Calculated properties

compound & symmetry & functional & remark & result \\
\hline
Rb3BAs2 & C2/c & r2SCAN+rVV10 & - & unit cell volume (24 atoms) 816.7 Å³; volume per atom 34.03 Å³ \\
Rb4K4Ag4As3P & Cm & PET-OMAD-S+D3(BJ) (machine-learned potential) & - & unit cell volume (32 atoms) 886.2 Å³ \\
tetragonal Cu2HgI4 & No. 111 & PET-OMat-S+D3(BJ) (machine-learned potential) & - & unit cell volume 223.8 Å³; number of formula units Z 1; volume per atom 31.97 Å³ \\
La5Sn2Ge & Pbam & DFT (r2SCAN) & - & unit cell volume 535.4 Å³; number of formula units Z 2 \\
tetragonal Th3In2 & No. 127 & DFT (r2SCAN) & - & unit cell volume 309.2 Å³; number of atoms in the cell 10 \\
TaVO5 & I4mm & DFT (PBEsol) & - & unit cell volume 237.7 Å³; number of formula units Z 2 \\
tetragonal LaScSi & No. 129 & DFT (PBEsol) & - & unit cell volume 145.3 Å³; number of atoms in the cell 6 \\
monoclinic HgSnSTe & No. 11 & DFT (PBEsol) & - & unit cell volume 208.1 Å³; number of formula units Z 2 \\
monoclinic SnPbBe2SeTe3 & No. 6 & hybrid DFT (HSE06) & - & unit cell volume 223.1 Å³; number of formula units Z 1 \\
orthorhombic Mg2HgS3 & No. 43 & hybrid DFT (HSE06) & - & unit cell volume (Z = 16) 2273 Å³ \\
rhombohedral KSb(AsO4)2 & No. 148 & DFT (r2SCAN) & - & unit cell volume (hexagonal axes) 551.5 Å³; number of atoms in the cell 36 \\
tetragonal HfGeO4 & No. 123 & WC & - & unit cell volume (6 atoms) 60.00 Å³ \\
orthorhombic BiCl3 & No. 62 & r2SCAN+rVV10 & - & unit cell volume 415.7 Å³; number of atoms in the cell 16 \\
tetragonal BaAcNi3As3O & No. 129 & DFT (r2SCAN) & - & unit cell volume 351.4 Å³; number of atoms in the cell 18 \\
TaPt2Ni & I-4m2 & DFT (LDA) & - & unit cell volume 113.0 Å³; number of formula units Z 2 \\
trigonal In4NAs3 & No. 156 & r2SCAN+SOC & - & unit cell volume 200.1 Å³; number of atoms in the cell 8 \\
orthorhombic Al5As3Se3 & No. 25 & DFT (r2SCAN) & - & unit cell volume 265.0 Å³; number of atoms in the cell 11 \\
trigonal Co3CuInBi & No. 156 & DFT (PBEsol) & - & unit cell volume (Z = 1) 83.83 Å³ \\
rutile-type SiO2 & - & DFT (PBEsol) & - & unit cell volume (Z = 2) 47.13 Å³; volume per atom 7.855 Å³ \\
tetragonal Pt2Ag3 & No. 84 & SevenNet-0 (machine-learned potential) & - & unit cell volume 170.2 Å³; number of formula units Z 2 \\
tetragonal PtNiAs & No. 129 & LAK & - & unit cell volume 88.78 Å³; number of atoms in the cell 6 \\
monoclinic Ti2N2IBr & No. 11 & r2SCAN+D4 & - & unit cell volume (12 atoms) 239.6 Å³; volume per atom 19.97 Å³ \\
Zr2CS MAX phase & No. 194 & SevenNet-l3i5 (machine-learned potential) & - & unit cell volume 125.0 Å³; number of formula units Z 2 \\
cubic Sn2FeTaO6 & No. 225 & MACE-MPA-0 (machine-learned potential) & not the ground state & unit cell volume 523.1 Å³; number of atoms in the cell 40; volume per atom 13.08 Å³ \\